First-principles data

Calculations on the (10-10) face of Al3CuY3Ge2 (#189) (slab thickness = 12.0 Å) with HSE06 hybrid DFT yield a computed energy gap of 0.00 eV.
With r2SCAN meta-GGA, we obtain for Ti2Zr3Pb5O15 (#8) a powder SHG coefficient of 6.96 pm/V, a max. d_SHG (all polarizations parallel) of 12.3 pm/V and a Miller δ of 0.061 pm/V.
With HSE06 + SOC, we obtain for conduction electrons in SrB2S4 (#148) a thermoelectric power at room temperature and a carrier density of 1e+18 cm⁻³ of -670 μV/K, a thermoelectric power at room temperature and a carrier density of 1e+19 cm⁻³ of -472 μV/K, a thermoelectric power at room temperature and a carrier density of 1e+20 cm⁻³ of -276 μV/K and a thermoelectric power at room temperature and a carrier density of 1e+21 cm⁻³ of -100 μV/K.
With r2SCAN meta-GGA, we obtain for ZrHgCu2Se2Te2 (#42) (biaxial ε_∥ = +1%, (100) plane) a lowest q = 0 optical phonon frequency ν_opt (minus sign if imaginary) of 25.41 cm-1.
With HSE06 hybrid DFT, we obtain for a lanthanum-on-zirconium substitution in ZrHfO4 (#7) (alloy in an ordered configuration) (remark: the host may rearrange around La_Zr(+2); another spin is within 0.1 eV) a total magnetic moment in charge state +2 of 3 μB.
With DFT (PBEsol), we obtain for the (100) surface of SnGe (P21) (12.6 Å film, hydrogen-capped) a conduction band minimum below the vacuum level of 4.26 eV.
With r2SCAN meta-GGA, we obtain for GaAgGeS4 (#82) (600 K) a lattice thermal conductivity along the a axis of 1.2 W m-1 K-1, a lattice contribution to the b-axis thermal conductivity of 1.2 W m-1 K-1 and a c-axis phonon thermal conductivity k_ph of 1.3 W m-1 K-1.
Calculations on the (110) face of UMgPbBa3O9 (#129) with r2SCAN meta-GGA (remark: may be polar) yield a surface energy σ of 0.99 J m⁻².